First-principles data

Compound, Symmetry, Method, Incompressibility [GPa]
HfZrCo₄, "F4̄3m, cubic", MACE-MPA-0 (machine-learned potential), 175
CdZnGe2As4, I-4, DFT (r2SCAN), 65
HfNb2N, P4/nmm, DFT-PBEsol, 210
LaRh, "P2₁/m, monoclinic", DFT-PBEsol, 85
SnZrS₂Te₂, "Cm, monoclinic", HSE06+D3(BJ), 35
Sc₆ZrSn, "P4/mmm, tetragonal", DFT (r2SCAN), 63
BaLaPd10, Pmmm, DFT (r2SCAN), 122
Ga2Al2PSbAs2, Fmm2, PET-OMat-S (machine-learned potential), 62
Sc₂RuAl₃, "R3̄m, rhombohedral", DFT (r2SCAN), 122
Zr₃NiRh₂Al₃, "P6̄2m, hexagonal", DFT (r2SCAN), 156
12H-Na₂Ba₆Mn₂Ru₂O₁₇, -, r²SCAN+U, 80
Cd₃Zn₄S₇, "R3m, rhombohedral", DFT-PBEsol, 69